First-principles data

Crystal; Symmetry; Theory; Result
PaOIBr; R3m, no. 160; r2SCAN+rVV10; "energy above the hull (EAH) 2 meV atom⁻¹; crystal binding energy relative to isolated atoms 5.55 eV atom⁻¹; DOS at E_F 0.03 per eV per atom; bare Sommerfeld coefficient 0.32 mJ/(mol K²); mass density 7.42 g/cm^3; E_form (SOC) -2.388 eV atom⁻¹"
MgFeRh14; P4/mmm; r2SCAN; "energy above the hull (EAH) 30 meV atom⁻¹; crystal binding energy relative to isolated atoms 5.24 eV atom⁻¹; DOS at E_F 1.05 per eV per atom; bare Sommerfeld coefficient 39.5 mJ/(mol K²); mass density 11.46 g/cm^3"